Calculated properties

YCo4Ge2 [P42/mnm]
functional: r²SCAN
magnetic ordering (Curie) temperature: 768 K
magnetic ordering temperature in the mean-field approximation: 1150 K
ΘCW: 1150 K
bandwidth of spin-wave excitations: 707 meV

amorphous boron-nitrogen-hydrogen (48 at.% B, 44 at.% N and 8 at.% H, 2.924 g/cc)
functional: r2SCAN+rVV10
remark: a learned potential made the glass; this method failed its lab check; its conductivities tend to be low
kAF (T = 100 K): 0.463 W m⁻¹ K⁻¹
kAF (T = 150 K): 0.882 W m⁻¹ K⁻¹
kAF (T = 200 K): 1.31 W m⁻¹ K⁻¹
kAF (T = 250 K): 1.70 W m⁻¹ K⁻¹
kAF (T = 400 K): 2.52 W m⁻¹ K⁻¹
kAF (T = 500 K): 2.85 W m⁻¹ K⁻¹

Sc3MgIr2 [No. 164]
functional: r²SCAN
net magnetization: 0.00 μ_B/atom

Hg2Cd4S3Se3 [No. 156], +1.6% biaxial strain in the (0001) plane
functional: PBEsol
remark: doubtful: the gap is so narrow that the bands may be crossed or inverted
calculated energy gap: 0.04 eV

BaScCuSe3 [Cmcm], +1.5% uniaxial strain along [100]
functional: PBEsol
calculated direct band gap: 0.851 eV

La2YPt4Ga3 [No. 115]
functional: r²SCAN
perceptual lightness L*: 75
a*: 1
CIE 1976 b* coordinate: 5
chroma C*: 5

Ca5PdCu4 [No. 123], on the lattice of Ca5PdAg4
functional: OFR2
density of states N(E) averaged over approximately EF ± 0.2 eV: 0.612 states/eV per atom

Sc2CBr2 [R-3m]
functional: r2SCAN with spin–orbit coupling
SOC-induced valence-band spin splitting: 0.00 meV
valence-band linear Rashba/Dresselhaus spin-splitting coefficient: 0.00 eV Å
conduction-band spin splitting Δc: 0.00 meV
spin-splitting parameter α of the conduction band: 0.00 eV Å